Calculated properties

r2SCAN run on BeSiAsP (space group Cc) finished: unit cell volume (16 atoms) = 284.3 Å³
PBE run on CdHgZnTe3 (space group P3m1) finished: unit cell volume (12 atoms) = 410.3 Å³
r2SCAN run on CaPdGe (space group Pnma) finished: unit cell volume = 238.0 Å³, number of atoms in the cell = 12
LDA run on SnGeO2 (space group P4mm) finished: unit cell volume = 59.48 Å³, number of atoms in the cell = 4
r2SCAN run on YGaO3 (space group R-3) finished: unit cell volume (hexagonal axes, Z = 6) = 357.6 Å³
r2SCAN+rVV10 run on Pd2AuF6 (space group C2/m) finished: unit cell volume (Z = 2) = 275.4 Å³, volume per atom = 15.30 Å³
r2SCAN run on YCdAl4 (space group F-43m) finished: unit cell volume = 473.6 Å³, number of formula units Z = 4
PBEsol run on Ti2CN (space group P-3m1) finished: unit cell volume (12 atoms) = 115.8 Å³, volume per atom = 9.654 Å³
PBEsol run on Cs3Sb2Br9 (space group P-3m1) finished: unit cell volume (14 atoms) = 514.5 Å³, volume per atom = 36.75 Å³
r2SCAN+rVV10 run on tellurium hexafluoride (TeF6) (space group R-3) finished: unit cell volume (hexagonal axes, 21 atoms) = 287.9 Å³
r2SCAN run on CsTlBa2V2O8 (space group P2_1) finished: unit cell volume (Z = 2) = 503.4 Å³, volume per atom = 17.98 Å³
SevenNet-0 (machine-learned potential) run on Na2ZnO2 (space group R-3m) (remark: doubtful: it relaxed to a cell whose proportions differ from the given one's by over 8%) finished: unit cell volume (hexagonal axes) = 265.7 Å³, number of atoms in the cell = 15, volume per atom = 17.71 Å³
r2SCAN run on CrV2C (space group Cmcm) finished: unit cell volume (16 atoms) = 165.0 Å³
r2SCAN run on BaCd4Al2 (space group I4/mmm) finished: unit cell volume = 334.7 Å³, number of formula units Z = 2
r2SCAN run on zinc silicate (Zn2SiO4) (space group Pbca) finished: unit cell volume = 644.6 Å³, number of formula units Z = 8
PET-OMat-S (machine-learned potential) run on NdNi2Si2 (space group I4/mmm) finished: unit cell volume (Z = 2) = 157.6 Å³, volume per atom = 15.76 Å³